| Formula | Symmetry | Functional | Result |
|---|---|---|---|
| BaMgO6SrW | F-43m | r2SCAN | nearest neighbours (W–O) 1.92 Å; nearest neighbours (Mg–O) 2.09 Å; nearest neighbours (Ba–O) 2.84 Å; nearest neighbours (Sr–O) 2.84 Å |
| C11H15N5O6 | P21 | r2SCAN+rVV10 | nearest neighbours (H–O) 0.98 Å; nearest neighbours (H–N) 1.02 Å; nearest neighbours (C–H) 1.08 Å; nearest neighbours (O–N) 1.23 Å; nearest neighbours (C–N) 1.31 Å; nearest neighbours (C–O) 1.42 Å |
| VTeSe | C2/m | r2SCAN+rVV10 | nearest neighbours (V–Se) 2.45 Å; nearest neighbours (V–Te) 2.72 Å |
| hafnium oxide Hf5O2 | C2/c | r2SCAN | nearest neighbours (Hf–O) 2.23 Å |
| lithium platinum rhodium oxide Li4PtRhO6 | C2 | r2SCAN | nearest neighbours (Rh–O) 1.97 Å; nearest neighbours (Pt–O) 2.01 Å; nearest neighbours (Li–O) 2.05 Å |
| CeCu2LaO2Se2 | P4mm | r2SCAN | nearest neighbours (Ce–O) 2.35 Å; nearest neighbours (La–O) 2.38 Å; nearest neighbours (Cu–Se) 2.50 Å |
| NiO6PoPt | P42nm | r2SCAN+U | nearest neighbours (Pt–O) 1.99 Å; nearest neighbours (Ni–O) 2.02 Å; nearest neighbours (Po–O) 2.08 Å |
| lanthanum platinum sulfide La2PtS | R-3m | r2SCAN+rVV10 | nearest neighbours (La–Pt) 2.96 Å; nearest neighbours (La–S) 3.04 Å |
| LaYRu4P4 | P4/mmm | r2SCAN | nearest neighbours (Ru–P) 2.32 Å; nearest neighbours (Y–P) 3.10 Å; nearest neighbours (La–P) 3.26 Å |
| lanthanum chromite | Pnma | r2SCAN+U | nearest neighbours (Cr–O) 1.98 Å; nearest neighbours (La–O) 2.42 Å |
| C2H6N4O | P21/c | r2SCAN+rVV10 | nearest neighbours (H–N) 1.01 Å; nearest neighbours (C–N) 1.18 Å; nearest neighbours (C–O) 1.26 Å |
| lithium copper fluoride Li3CuF6 | Pna21 | r2SCAN | nearest neighbours (Li–F) 1.86 Å; nearest neighbours (Cu–F) 1.87 Å |
| strontium niobium oxide SrNb2O4 | Pbcm | r2SCAN | nearest neighbours (Nb–O) 2.11 Å; nearest neighbours (Sr–O) 2.40 Å |
| TmPS | Pnma | r2SCAN | nearest neighbours (P–P) 2.24 Å; nearest neighbours (Tm–S) 2.70 Å |
| C9H10N4O3 | P-1 | r2SCAN+rVV10 | nearest neighbours (H–O) 0.99 Å; nearest neighbours (H–N) 1.01 Å; nearest neighbours (C–H) 1.08 Å; nearest neighbours (C–N) 1.29 Å; nearest neighbours (O–N) 1.32 Å; nearest neighbours (C–O) 1.35 Å |
| rubidium erbium magnesium chloride RbErMgCl6 | P-31c | r2SCAN+rVV10 | nearest neighbours (Mg–Cl) 2.51 Å; nearest neighbours (Er–Cl) 2.61 Å; nearest neighbours (Rb–Cl) 3.24 Å |
| beta1-F6K2Th | - | r2SCAN | nearest neighbours (Th–F) 2.29 Å; nearest neighbours (K–F) 2.59 Å |
| mercury technetium chloride Hg2TcCl8 | C2/m | r2SCAN+rVV10 | nearest neighbours (Tc–Cl) 2.36 Å; nearest neighbours (Hg–Cl) 2.56 Å |
| NiGaCr4Se8 | F-43m | r2SCAN | nearest neighbours (Ni–Se) 2.36 Å; nearest neighbours (Ga–Se) 2.43 Å; nearest neighbours (Cr–Se) 2.51 Å |
| C24H48N2O2 | P-1 | r2SCAN+rVV10 | nearest neighbours (H–N) 1.02 Å; nearest neighbours (H–O) 1.02 Å; nearest neighbours (C–H) 1.09 Å |
| Sc3ZrBi4 intermetallic | Cmmm | r2SCAN+rVV10 | nearest neighbours (Sc–Bi) 2.98 Å; nearest neighbours (Zr–Bi) 2.99 Å |
| lithium cerium tetraphosphate | C2/c | r2SCAN+U | nearest neighbours (P–O) 1.49 Å; nearest neighbours (Li–O) 1.94 Å; nearest neighbours (Ce–O) 2.40 Å |
| rubidium actinium platinum oxide RbAcPtO3 | C2/m | r2SCAN | nearest neighbours (Pt–O) 2.04 Å; nearest neighbours (Ac–O) 2.50 Å; nearest neighbours (Rb–O) 2.90 Å |
| Cl5CuRbSb | C2/c | r2SCAN+rVV10 | nearest neighbours (Cu–Cl) 2.28 Å; nearest neighbours (Sb–Cl) 2.63 Å; nearest neighbours (Rb–Cl) 3.21 Å |